Calculated properties

| formula | space group | case | theory | harmonic heat capacity C_V at 298 K (r2SCAN) [J/(mol K)] |
|---|---|---|---|---|
| LaCo₂Al₉ intermetallic | P6/mmm | - | r2SCAN, harmonic, at constant volume | 263 |
| Li₄UO₅ (lithium uranium oxide) | I4/m | - | r2SCAN, harmonic, at constant volume | 197 |
| BaRh₂In₅ intermetallic | Immm | - | r2SCAN, harmonic, at constant volume | 194.4 |
| Zn₃BeS₄ (zinc beryllium sulfide) | R3m | - | r2SCAN, harmonic, at constant volume | 172.8 |
| Zr₄FeN₂ (zirconium iron nitride) | Cmcm | - | r2SCAN, harmonic, at constant volume | 150.5 |
| Sr₃Zn₂Bi₄ intermetallic | C2/m | - | r2SCAN+rVV10, harmonic, at constant volume | 220.5 |
| Be₃Zn₃P₄ (beryllium zinc phosphide) | Pm | - | r2SCAN, harmonic, at constant volume | 211 |
| Ag2InGaTe2Se2 | C2 | - | r2SCAN+rVV10, harmonic, at constant volume | 192.8 |
| Be₂B₂O₅ | P2₁ | - | r2SCAN, harmonic, at constant volume | 104.4 |
| CdSnGeSbP | P1 | element: Cd | r2SCAN, harmonic, at constant volume | 118.5 |
| Ca2Pt8Si | Amm2 | - | r2SCAN, harmonic, at constant volume | 261 |
| Ag₆(TeO₆)(O₂) | R3̄ | - | r2SCAN, harmonic, at constant volume | 318 |